Simulation summary

| Formula | Space group | Theory | Bulk modulus B [GPa] |
|---|---|---|---|
| monoclinic SnMoS4 | P2/m | rVV10 | 42 |
| orthorhombic Mg2Pd3Au | Cmmm | r²SCAN | 128 |
| K5AgO2Po | P4/mmm | GGA-PBEsol | 23 |
| GdBiSe3 | R3m | r²SCAN | 24 |